DFT results

We ran PBEsol+DMFT at 600 K, paramagnetic on tetragonal lithium manganese(III) oxide (I4$_1$/amd) and found that its instantaneous on-site magnetic moment m$_{inst}$ (DMFT) is 3.954 Bohr magnetons, its long-time local moment from DMFT is 3.87 Bohr magnetons and its energy gap from paramagnetic DMFT is 2.4 eV.